{"compound": "Fe2Sc3O7", "space_group": "Cm, #8", "method": "PBE+U", "cell volume V (Z = 4) [Å³]": 570.7}
{"compound": "Ni4Zr3Sb2As2", "space_group": "I-42m, #121", "method": "MACE-MPA-0 (machine-learned potential)", "cell volume V (22 atoms) [Å³]": 415.7}
{"compound": "Al5V", "space_group": "P6_322, #182", "method": "PBEsol", "cell volume V [Å³]": 180.3, "number of atoms in the cell": 12}
{"compound": "Zn2SeS", "space_group": "P-4m2, #115", "method": "PET-MAD-S 1.6 (machine-learned potential)", "cell volume V [Å³]": 84.54, "number of formula units Z": 1}
{"compound": "Ba2Zn2SiPb", "space_group": "Amm2, #38", "method": "SevenNet-l3i5 (machine-learned potential)", "cell volume V [Å³]": 371.0, "number of formula units Z": 2}
{"compound": "NbMn3O8", "space_group": "C2/m, #12", "method": "HSE06", "cell volume V [Å³]": 242.4, "number of atoms in the cell": 24, "volume per atom [Å³]": 10.10}
{"compound": "Si7C", "space_group": "P-43m, #215", "method": "GFN1-xTB (tight binding)", "cell volume V [Å³]": 151.1, "number of formula units Z": 1, "volume per atom [Å³]": 18.89}
{"compound": "AlNaS2", "space_group": "C2/c, #15", "method": "LDA", "remark": "doubtful: it relaxed to a cell whose proportions differ from the given one's by over 8%", "cell volume V (16 atoms) [Å³]": 318.7}